DFT results

Calculations on C10H26IKN2O6 (P-1) with r2SCAN+rVV10 yield a bulk-to-shear modulus ratio of 2.28, a longitudinal acoustic velocity of 3.75 km s⁻¹, a sound velocity v_T (shear mode) of 1.97 km s⁻¹, an average sound velocity of 2.20 km s⁻¹, a Debye temperature θ_D of 316 K and a theoretical minimum κ_L of 0.99 W/(m·K). With r²SCAN, we obtain for SnPdTi2 (P4/mmm) (remark: metallic, and in good metals electrons carry most of the heat) a bulk-to-shear modulus ratio of 2.42, a longitudinal acoustic velocity of 5.21 km s⁻¹, a sound velocity v_T (shear mode) of 2.69 km s⁻¹, an average sound velocity of 3.01 km s⁻¹, a Debye temperature θ_D of 347 K and a theoretical minimum κ_L of 0.88 W/(m·K). Calculations on Ti20Si12C (P2/m) with r²SCAN (remark: metallic, and in good metals electrons carry most of the heat) yield a bulk-to-shear modulus ratio of 1.41, a longitudinal acoustic velocity of 8.25 km s⁻¹, a sound velocity v_T (shear mode) of 4.99 km s⁻¹, an average sound velocity of 5.51 km s⁻¹, a Debye temperature θ_D of 667 K and a theoretical minimum κ_L of 1.7 W/(m·K). With r²SCAN, we obtain for Cu2Au5Ga (I4/mmm) (remark: metallic, and in good metals electrons carry most of the heat) a bulk-to-shear modulus ratio of 5.80, a longitudinal acoustic velocity of 3.43 km s⁻¹, a sound velocity v_T (shear mode) of 1.29 km s⁻¹, an average sound velocity of 1.46 km s⁻¹, a Debye temperature θ_D of 173 K and a theoretical minimum κ_L of 0.53 W/(m·K). Calculations on Ti4C3 (R-3m) with r²SCAN (remark: metallic, and in good metals electrons carry most of the heat) yield a bulk-to-shear modulus ratio of 2.51, a longitudinal acoustic velocity of 7.78 km s⁻¹, a sound velocity v_T (shear mode) of 3.97 km s⁻¹, an average sound velocity of 4.45 km s⁻¹, a Debye temperature θ_D of 586 K and a theoretical minimum κ_L of 1.7 W/(m·K). Calculations on La2Rh2Sn3 (C2/m) with r²SCAN (remark: metallic, and in good metals electrons carry most of the heat) yield a bulk-to-shear modulus ratio of 2.86, a longitudinal acoustic velocity of 3.95 km s⁻¹, a sound velocity v_T (shear mode) of 1.93 km s⁻¹, an average sound velocity of 2.17 km s⁻¹, a Debye temperature θ_D of 225 K and a theoretical minimum κ_L of 0.53 W/(m·K). With r²SCAN, we obtain for Pt2Rh5Cr (I4/mmm) (remark: metallic, and in good metals electrons carry most of the heat) a bulk-to-shear modulus ratio of 1.82, a longitudinal acoustic velocity of 5.56 km s⁻¹, a sound velocity v_T (shear mode) of 3.13 km s⁻¹, an average sound velocity of 3.48 km s⁻¹, a Debye temperature θ_D of 430 K and a theoretical minimum κ_L of 1.1 W/(m·K). Calculations on wurtz-stannite ZnCu2SiS4 with r²SCAN yield a bulk-to-shear modulus ratio of 2.25, a longitudinal acoustic velocity of 5.84 km s⁻¹, a sound velocity v_T (shear mode) of 3.09 km s⁻¹, an average sound velocity of 3.45 km s⁻¹, a Debye temperature θ_D of 393 K and a theoretical minimum κ_L of 0.98 W/(m·K).